DFT results

Calculations on MnSrRbBr5 [C2/c] with r²SCAN+U+rVV10 yield a hole effective mass at 7° from the normal to the bc plane of 1.8 m_0, a hole band mass in a direction inclined at 7° to [001] of 3.3 m_0 and a hole effective mass along the b axis of 4.0 m_0.
With r²SCAN+rVV10, we obtain for CsAgMgS2 [Cmme] an a-axis hole effective mass of 0.35 m_0, an effective mass of holes in the c direction of 1.1 m_0 and a hole effective mass along the b axis of 25 m_0.
Calculations on potassium hexafluorotechnetate(IV) [P-3m1] with DFT-r2SCAN yield an ab-plane hole mass of 12 m_0.
Calculations on Cs2PbCl2F2 [I4/mmm] with r²SCAN+rVV10 yield an ab-plane hole mass of 0.50 m_0.
With r²SCAN+U+rVV10, we obtain for TiIn2SrF8 [P2/m] a hole effective mass along the b axis of 0.65 m_0, a hole effective mass at 16° from the normal to the bc plane of 1.1 m_0 and a hole band mass in a direction inclined at 16° to [001] of 4.8 m_0.
With r²SCAN+U, we obtain for magnesium ferrite [Imma] an effective mass of holes in the c direction of 1.1 m_0, an a-axis hole effective mass of 1.6 m_0 and a hole effective mass along the b axis of 3.4 m_0.
With DFT-r2SCAN, we obtain for SrP2O6 [C2/c] a hole effective mass at 3° from the a axis of 3.2 m_0, a m* of holes at 3° from the normal to (001) of 8.6 m_0 and a hole effective mass along the b axis of 40 m_0.
With DFT-r2SCAN, we obtain for Bi6GaNb3O18 [P1] a hole effective mass at 10° from the a axis of 3.1 m_0 and a mh* (10° from b) of 8.4 m_0.
With DFT-r2SCAN, we obtain for InPbLiO4 [Imma] an a-axis hole effective mass of 0.89 m_0, an effective mass of holes in the c direction of 15 m_0 and a hole effective mass along the b axis of 22 m_0.
With DFT-r2SCAN, we obtain for TiBi2O5 [C2/c] a hole effective mass along the b axis of 3.7 m_0, a hole effective mass at 10° from the normal to the bc plane of 3.8 m_0 and a hole band mass in a direction inclined at 10° to [001] of 49 m_0.
With r²SCAN+rVV10, we obtain for C12H12CdCl2N2 [C2/c] a hole effective mass at 7° from the normal to the bc plane of 1.6 m_0, a hole effective mass along the b axis of 8.9 m_0 and a hole band mass in a direction inclined at 7° to [001] of 9.9 m_0.
With DFT-r2SCAN, we obtain for CuHF3 [P21/c] a hole effective mass along the b axis of 24 m_0 and a hole band mass in a direction inclined at 3° to [001] of 27 m_0.
Calculations on AgSr2F6 [P-1] with DFT-r2SCAN yield a hole effective mass at 6° from [101] of 3.8 m_0, a hole effective mass at 6° from [110] of 10 m_0 and a hole effective mass at 18° from [1−1−1] of 33 m_0.
Calculations on AlAg3S3 [P2_1/c] with DFT-r2SCAN yield a hole effective mass at 20° from the a axis of 0.41 m_0, a hole effective mass along the b axis of 1.1 m_0 and a m* of holes at 20° from the normal to (001) of 1.7 m_0.
With r²SCAN+rVV10, we obtain for tin sesquiselenide [Cc] a m* of holes at 13° from the normal to (001) of 0.40 m_0, a hole effective mass at 13° from the a axis of 0.72 m_0 and a hole effective mass along the b axis of 1.9 m_0.
Calculations on Ba2H3F18AsB2 [P6_3/mmc] with DFT-r2SCAN yield an ab-plane hole mass of 19 m_0.
Calculations on ScCl5 [P2/m] with r²SCAN+rVV10 yield a hole effective mass at 7° from the a axis of 7.3 m_0, a m* of holes at 7° from the normal to (001) of 19 m_0 and a hole effective mass along the b axis of 43 m_0.
Calculations on MgSrAsH [P4/nmm] with DFT-r2SCAN yield an ab-plane hole mass of 2.0 m_0 and an effective mass of holes in the c direction of 0.60 m_0.
With r²SCAN+U, we obtain for MoVAlO6 [P4_2nm] an ab-plane hole mass of 10 m_0 and an effective mass of holes in the c direction of 9.0 m_0.
With DFT-r2SCAN, we obtain for K6TlF12 [R-3] an ab-plane hole mass of 14 m_0 and an effective mass of holes in the c direction of 24 m_0.
With DFT-r2SCAN, we obtain for SrIn2(P2O7)2 [C2/c] a hole effective mass along the b axis of 3.1 m_0 and an effective mass of holes in the c direction of 9.7 m_0.
With DFT-r2SCAN, we obtain for MgLi4TeO6 [C2] a hole effective mass at 2° from [101] of 1.4 m_0, a hole effective mass along the b axis of 2.3 m_0 and a hole effective mass at 2° from [10−1] of 7.9 m_0.
Calculations on YLi2SbS4 [Imma] with DFT-r2SCAN yield an effective mass of holes in the c direction of 0.27 m_0, a hole effective mass along the b axis of 0.58 m_0 and an a-axis hole effective mass of 1.1 m_0.
With r²SCAN+rVV10, we obtain for CeCs2I2Br4 [I4/mmm] an ab-plane hole mass of 1.9 m_0 and an effective mass of holes in the c direction of 0.86 m_0.